Simulation summary

At the DFT-r2SCAN level, Au2MgO4 in C2/c, #15 shows a mass density of 9.59 g/cm3, a formation energy with respect to competing phases of -20 meV per atom and an atomisation energy per atom of 3.82 eV per atom.

According to DFT-r2SCAN, In2RhLa in Cmcm, #63 has a mass density of 8.42 g/cm3, a formation energy with respect to competing phases of -47 meV per atom, an atomisation energy per atom of 4.31 eV per atom and a DOS at EF of 0.40 per eV per atom.

According to DFT-r2SCAN, Ru3CaB2 in P6/mmm, #191 has a mass density of 7.65 g/cm3, a formation energy with respect to competing phases of 59 meV per atom, an atomisation energy per atom of 5.84 eV per atom and a DOS at EF of 0.69 per eV per atom.

According to DFT-r2SCAN, LiMnAs in P4/nmm has a mass density of 4.35 g/cm3, a formation energy with respect to competing phases of 6 meV per atom and an atomisation energy per atom of 3.27 eV per atom. As measured, it has a density of 4.02 g/cm³ (LiMnP type, measured density).

According to r²SCAN+rVV10, GaB2F7 in P1 has a mass density of 2.82 g/cm3 and a formation energy with respect to competing phases of 16 meV per atom.

At the DFT-r2SCAN level, Fe17Sc2 in R-3m, #166 shows a mass density of 6.87 g/cm3, a formation energy with respect to competing phases of 58 meV per atom, an atomisation energy per atom of 4.59 eV per atom and a DOS at EF of 0.46 per eV per atom.

According to r²SCAN+U, WMnF5 in I-4, #82 has a mass density of 5.20 g/cm3.

According to DFT-r2SCAN, Sn2InLi in P212121, #19 has a mass density of 5.08 g/cm3, a formation energy with respect to competing phases of 77 meV per atom and an atomisation energy per atom of 2.77 eV per atom.

At the r²SCAN+rVV10 level, NbNS4 in P-1, #2 shows a mass density of 2.76 g/cm3 and an atomisation energy per atom of 4.59 eV per atom.

According to DFT-PBE, CaGaSiN3 in Cc has a mass density of 4.03 g/cm3, a formation energy with respect to competing phases of -9 meV per atom and an atomisation energy per atom of 5.12 eV per atom.

At the r²SCAN+rVV10 level, BiCmBr6 in R-3, #148 shows a mass density of 5.28 g/cm3, a formation energy with respect to competing phases of 93 meV per atom and an atomisation energy per atom of 3.29 eV per atom.

At the r²SCAN+rVV10 level, β-As2Te3 in R-3m shows a mass density of 6.24 g/cm3, a formation energy with respect to competing phases of 17 meV per atom and an atomisation energy per atom of 2.72 eV per atom. Measurements on As2Te3 (C2/m) find a density of 6 g/cm³ (300 K) and a cohesive energy of 2.64 eV per atom (heats of formation).

According to DFT-r2SCAN, FeAuC3N3 in Aem2, #39 has a mass density of 3.74 g/cm3.

At the r²SCAN+rVV10 level, AgRbO2 in Pmmm, #47 shows a mass density of 5.58 g/cm3, a formation energy with respect to competing phases of -28 meV per atom and an atomisation energy per atom of 3.21 eV per atom.

According to DFT-r2SCAN, HP-SnPtLa has a mass density of 10.48 g/cm3, an atomisation energy per atom of 5.45 eV per atom and a DOS at EF of 0.27 per eV per atom.

According to DFT-r2SCAN, YRh2Ge2 in I4/mmm has a mass density of 8.39 g/cm3, a formation energy with respect to competing phases of -41 meV per atom, an atomisation energy per atom of 5.50 eV per atom and a DOS at EF of 0.48 per eV per atom.